AlCo8Nb3 (No. 156) | DFT (r2SCAN) | saturation magnetization: 1.03 T | Fermi-level spin polarization: -38 %
Co3Pt (C2/m) | DFT (r2SCAN) | saturation magnetization: 1.46 T | Fermi-level spin polarization: -61 % [measured: Co3Pt (phase not stated): saturation magnetisation 1.382 T]
Yb5Ge4 (Pnma) | DFT (r2SCAN) | saturation magnetization: 0.11 T | Fermi-level spin polarization: -97 %
Cs2PuS3 (P21/m) | r²SCAN+rVV10 | saturation magnetization: 0.24 T
K4Np3TiS8 (R-3m) | r²SCAN+rVV10 | saturation magnetization: 0.37 T | Fermi-level spin polarization: 100 %
MgSc3C (No. 12) | DFT (r2SCAN) | saturation magnetization: 0.15 T | Fermi-level spin polarization: 1 %
Au5Zr4Mg (No. 123) | DFT (r2SCAN) | saturation magnetization: 0.002 T | Fermi-level spin polarization: -1 %
TaTl6Cl12 (No. 148) | r²SCAN+rVV10 | saturation magnetization: 0.016 T | Fermi-level spin polarization: -45 %
PuULiSe4 (No. 74) | r²SCAN+rVV10 | saturation magnetization: 0.40 T | Fermi-level spin polarization: 100 %
Ba8AgAu2P (P2/m) | DFT (r2SCAN) | saturation magnetization: 0.012 T | Fermi-level spin polarization: 2 %
Pu2Na2CsBr7 (No. 139) | r²SCAN+rVV10 | saturation magnetization: 0.34 T | Fermi-level spin polarization: 100 %
TcAgF6 (No. 148) | DFT (r2SCAN) | saturation magnetization: 0.20 T | Fermi-level spin polarization: 100 %